First-principles data

According to r²SCAN+rVV10, Ba2BiMgSe5 in Cmc21 has an electric field gradient Vzz at Bi of -13.3 ×10²¹ V/m², an asymmetry parameter η of the Bi EFG tensor of 0.25, an absolute value of the nuclear quadrupole coupling constant of bismuth of 135 MHz, a maximum bismuth nuclear quadrupole resonance (NQR) frequency of 22.4 MHz, an electric field gradient Vzz at Mg of 1.84 ×10²¹ V/m² and an asymmetry parameter η of the Mg EFG tensor of 0.01. According to r2SCAN, BaAgGa in C2/m has an electric field gradient Vzz at Ga of -3.28 ×10²¹ V/m², an asymmetry parameter η of the Ga EFG tensor of 0.52, an absolute value of the nuclear quadrupole coupling constant of gallium of 13.5 MHz and a maximum gallium nuclear quadrupole resonance (NQR) frequency of 7.07 MHz. According to r2SCAN, Sr₂Ca₄As₃F₂ in I4/mmm has an electric field gradient Vzz at Sr of -3.13 ×10²¹ V/m², an asymmetry parameter η of the Sr EFG tensor of 0.00, an absolute value of the nuclear quadrupole coupling constant of strontium of 23.1 MHz, a maximum strontium nuclear quadrupole resonance (NQR) frequency of 3.85 MHz, an electric field gradient Vzz at Ca of 1.66 ×10²¹ V/m² and an asymmetry parameter η of the Ca EFG tensor of 0.06. According to r2SCAN, Sr₂RuGa₃ in P6₃/mmc has an electric field gradient Vzz at Sr of 5.05 ×10²¹ V/m², an asymmetry parameter η of the Sr EFG tensor of 0.00, an absolute value of the nuclear quadrupole coupling constant of strontium of 37.2 MHz, a maximum strontium nuclear quadrupole resonance (NQR) frequency of 6.20 MHz, an electric field gradient Vzz at Ru of -6.29 ×10²¹ V/m² and an asymmetry parameter η of the Ru EFG tensor of 0.00. According to r2SCAN, TaNb5C4 in C2/m has an electric field gradient Vzz at Ta of -1.47 ×10²¹ V/m², an asymmetry parameter η of the Ta EFG tensor of 0.48, an absolute value of the nuclear quadrupole coupling constant of tantalum of 113 MHz and a maximum tantalum nuclear quadrupole resonance (NQR) frequency of 23.6 MHz. According to r2SCAN, LaMnB4 in Pbam has an electric field gradient Vzz at La of -2.74 ×10²¹ V/m², an asymmetry parameter η of the La EFG tensor of 0.64, an absolute value of the nuclear quadrupole coupling constant of lanthanum of 13.7 MHz, a maximum lanthanum nuclear quadrupole resonance (NQR) frequency of 2.80 MHz, an electric field gradient Vzz at Mn of -4.24 ×10²¹ V/m² and an asymmetry parameter η of the Mn EFG tensor of 0.46. At the r2SCAN level, Sc₉Al₃O₂ in P-3m1 shows an electric field gradient Vzz at O of 0.00 ×10²¹ V/m². According to r2SCAN, Mg₂Hf₃Zr₂ in Cmmm has an electric field gradient Vzz at Mg of -0.87 ×10²¹ V/m², an asymmetry parameter η of the Mg EFG tensor of 0.99, an absolute value of the nuclear quadrupole coupling constant of magnesium of 4.18 MHz, a maximum magnesium nuclear quadrupole resonance (NQR) frequency of 1.11 MHz, an electric field gradient Vzz at Zr of 1.49 ×10²¹ V/m² and an asymmetry parameter η of the Zr EFG tensor of 0.32. At the r²SCAN+rVV10 level, C₁₅H₁₇ClN₂ in P-1 shows an electric field gradient Vzz at Cl of 34.0 ×10²¹ V/m², an asymmetry parameter η of the Cl EFG tensor of 0.03, an absolute value of the nuclear quadrupole coupling constant of chlorine of 67.2 MHz and a maximum chlorine nuclear quadrupole resonance (NQR) frequency of 33.6 MHz. At the r²SCAN+rVV10 level, C₆H₁₈Cl₂N₂O₂Zn in P2₁ shows an electric field gradient Vzz at Zn of 2.43 ×10²¹ V/m², an asymmetry parameter η of the Zn EFG tensor of 0.87, an absolute value of the nuclear quadrupole coupling constant of zinc of 7.16 MHz and a maximum zinc nuclear quadrupole resonance (NQR) frequency of 1.93 MHz. At the r2SCAN level, Y₄Pd₁₂Ga in Im-3m shows an electric field gradient Vzz at Y of 0.15 ×10²¹ V/m², an asymmetry parameter η of the Y EFG tensor of 0.00 and an electric field gradient Vzz at Ga of 0.00 ×10²¹ V/m². According to r2SCAN, EuAu₂ in Imma has an electric field gradient Vzz at Eu of 3.03 ×10²¹ V/m², an asymmetry parameter η of the Eu EFG tensor of 0.67, an absolute value of the nuclear quadrupole coupling constant of europium of 66.2 MHz and a maximum europium nuclear quadrupole resonance (NQR) frequency of 18.5 MHz.